Computed values

| crystal | symmetry | case | method | result |
|---|---|---|---|---|
| LaScIr | P4/nmm | - | HSE12 | computed energy band gap 0.00 eV |
| NiVBaP<sub>2</sub> | I-4m2 | -1% biaxial strain in the (001) plane | PBEsol+DMFT | largest lasting magnetic moment of any d shell in the paramagnetic regime 0.741 μB; largest instantaneous d-shell moment m<sub>inst</sub> 1.978 μB; quasiparticle mass enhancement 1.664 |
| K3MoCl6 | P21/c | - | r2SCAN+U+rVV10 | average Bader charge of K 0.87 e; average Bader charge of Mo 1.75 e; average Bader charge of Cl -0.73 e |
| ordered SrS<sub>0.5</sub>Se<sub>0.5</sub> | P4/mmm | - | HSE06+BSE | RI at 589 nm (incl. excitons) 2.455 |
| MoCo | P4/mmm | -2% biaxial strain in the (001) plane | BEEF-vdW | wavenumber of the lowest-lying optical phonon at the Brillouin zone centre (negative if imaginary) 176.7 cm⁻¹ |
| AuAg<sub>2</sub>Pd<sub>3</sub>O<sub>6</sub> | P2/m | - | DFT-PBEsol | wavenumber of the lowest-lying optical phonon at the Brillouin zone centre (negative if imaginary) 80.61 cm⁻¹ |
| SnCuNaCl<sub>6</sub> | P-31c | - | r2SCAN+rVV10 | Na-site V<sub>zz</sub> -0.122 ×10²¹ V/m²; Na quadrupolar asymmetry parameter η<sub>Q</sub> 0.00; absolute value of the nuclear quadrupole coupling constant of sodium 0.306 MHz; highest Na NQR frequency 0.153 MHz; Cu-site V<sub>zz</sub> 0.58 ×10²¹ V/m²; Cu quadrupolar asymmetry parameter η<sub>Q</sub> 0.00 |
| PuPaO<sub>6</sub> | I4/m | - | DFT (r2SCAN) | largest spin magnetic moment in an atom-centered sphere 1.06 μB |